DFT results

Crystal & Space group & Functional & Effective mass of holes in the c direction [m₀] & m$_h$* along b [m₀] & Hole effective mass along a [m₀] \\
\hline
BaCeS$_3$ & Pnma & r²SCAN+rVV10 & 2.6 & 2.8 & 2.8 \\